compound; symmetry; system; theory; remark; out-of-plane strain ε_⊥ for the (0001) orientation [%]
CsMnBr3 (cesium manganese bromide); P6_3/mmc; under biaxial strain of -1% in the (0001) plane; DFT (PBEsol); not the ground state; 0.312